DFT results

Calculations on gallium-I (-0.5% [100] uniaxial strain) with PBEsol (remark: doubtful: the k-mesh, or the interpolation on it, may be too coarse) yield an intrinsic resistivity at 300 K of 12.6 micro-ohm cm. When unstrained Ga (Cmce) is measured, the resistivity is 13.6 μΩ cm (298 K).

With r2SCAN, we obtain for Si<sub>6</sub>Tc<sub>2</sub>Ti (I4/mmm) an intrinsic resistivity at 300 K of 56.1 micro-ohm cm.